Computed values

r²SCAN run on BaSrCu2Si4 (C2/m), 2 + 2 superlattice finished: average bond length from Ba to its 15 closest atoms = 3.353 Å, average bond length from Sr to its 15 closest atoms = 3.327 Å